Simulation summary

crystal, space group, functional, width of the hyperbolic range of photon energy [eV], chroma C*, lightness L*, redness a*, yellowness b*, least plasma energy over polarisations [eV]
hexagonal Mn₃Fe₂Ge₃, "P6₃/mcm, #193", DFT-r2SCAN, 0.00, 3, 77, 1, 3, 2.88